## Ga4ZnAs4S [R3m, rhombohedral]
GW (G0W0@r²SCAN) results
calculated Eg (direct): 1.55 eV
Z factor at the valence band edge: 0.78
Z(CBM): 0.79
calculated band gap including spin-orbit coupling: 1.45 eV
calculated direct gap Eg,dir with spin-orbit coupling included: 1.45 eV